Within r²SCAN+rVV10, NiScAlS4 [P2/m] is found to have a volume of the unit cell of 567.8 Å³ and a number of formula units Z of 4.

Within SevenNet-0+D3(BJ) (machine-learned potential), Sr8SiGe3O16 [P1] is found to have a cell volume V (28 atoms) of 414.7 Å³.

Within SCAN+rVV10, La4Se5S [P-1] is found to have a volume of the conventional unit cell of 334.8 Å³ and a number of atoms in the cell of 10.

strontium sulphate (SrSO4) [P6422] was studied in r2SCAN, where its unit-cell volume (18 atoms) equals 302.2 Å³.

Within r2SCAN, Rh2CuNiAl2 [Cmmm] is found to have a unit-cell volume of 368.7 Å³ and a number of formula units Z of 4.

Within r²SCAN+rVV10, potassium magnesium orthovanadate (KMgVO4) [Cc] is found to have a conventional cell volume (28 atoms) of 450.5 Å³.

CsAu [P63/mmc] was studied in PBE, where its cell volume (Z = 4) equals 423.4 Å³.

Within r2SCAN, La6Rh3Pd [P21/m] is found to have a volume of the unit cell (20 atoms) of 583.8 Å³.

Ti3Ta3Al2C4 [P3m1] was studied in r2SCAN, where its cell volume V equals 155.8 Å³ and its number of atoms in the cell equals 12.

Within PBEsol, PdNiP [P-62m] is found to have a unit cell volume (9 atoms) of 110.2 Å³.

Within PBEsol, MoAg7 [I4/mmm] (remark: not the ground state; doubtful) is found to have a conventional cell volume (Z = 2) of 269.4 Å³ and a volume per atom of 16.83 Å³.

LuGa3Al2 [P-3m1] was studied in WC, where its unit cell volume (6 atoms) equals 107.3 Å³ and its volume per atom equals 17.89 Å³.

Within r2SCAN, Mn4GeAs [P4mm] is found to have a conventional cell volume of 93.60 Å³, a number of formula units Z of 1 and a volume per atom of 15.60 Å³.

Within r2SCAN, half-Heusler lanthanum platinum bismuthide is found to have a unit cell volume of 334.1 Å³ and a number of atoms in the cell of 12.

Within r2SCAN, HfCoAl [Pnma] is found to have a volume of the conventional unit cell (Z = 4) of 182.6 Å³.

Na2AlScTe4 [P2/m] was studied in HSE06, where its volume of the unit cell equals 224.9 Å³ and its number of formula units Z equals 1.

Within r2SCAN, CsRbNa2SeTe [P4mm] is found to have a unit cell volume of 214.4 Å³ and a number of atoms in the cell of 6.

Li2BaCaAs2 [P-3m1] was studied in PBEsol, where its volume of the unit cell equals 138.7 Å³ and its number of formula units Z equals 1.

Within PBEsol, Mo2NiRh [Cmmm] is found to have a unit cell volume (8 atoms) of 108.6 Å³.

dirubidium carbonate (Rb2CO3) [P21/c] was studied in HSE06+D3, where its cell volume V equals 413.3 Å³ and its number of atoms in the cell equals 24.

HfZrTiN3 [Imm2] was studied in PET-OMat-S (machine-learned potential), where its volume of the unit cell (12 atoms) equals 134.8 Å³.

TiW3P4 [Pm] was studied in r2SCAN, where its unit-cell volume equals 118.2 Å³, its number of formula units Z equals 1 and its volume per atom equals 14.77 Å³.

Within HSE06, In2Al5P5Sb2 [R3m] is found to have a unit-cell volume (hexagonal axes) of 1021 Å³ and a number of formula units Z of 3.

CaTaBiO6 [F-43m] was studied in MACE-MPA-0+D3(BJ) (machine-learned potential), where its unit cell volume (36 atoms) equals 535.5 Å³ and its volume per atom equals 14.87 Å³.

Cu11Au7Si2 [P4/mmm] was studied in r2SCAN, where its volume of the unit cell equals 548.0 Å³ and its number of formula units Z equals 2.

Within PBEsol, Cd3HgSeTe3 [Pmm2] is found to have a unit-cell volume of 261.1 Å³ and a number of formula units Z of 1.

orthorhombic ZnGeN2 [Pna21] was studied in PBE, where its unit-cell volume (Z = 4) equals 187.9 Å³ and its volume per atom equals 11.74 Å³.

HfTi5Sn3 [P63/mcm] was studied in r2SCAN, where its unit cell volume (18 atoms) equals 337.9 Å³.

Ti3P2S3 [P-62m] was studied in PET-OMAD-S (machine-learned potential), where its unit cell volume (8 atoms) equals 129.3 Å³.

Sr4CaCdPNBi2 [P4mm] was studied in r2SCAN, where its unit cell volume (10 atoms) equals 304.9 Å³.

Mn4Fe [I4/m] was studied in SevenNet-l3i5 (machine-learned potential) (remark: doubtful: it relaxed to a cell whose proportions differ from the given one's by over 8%), where its unit cell volume (Z = 2) equals 108.1 Å³ and its volume per atom equals 10.81 Å³.

Within r2SCAN, Be3CdTe4 [P-43m] is found to have a unit cell volume (8 atoms) of 205.0 Å³.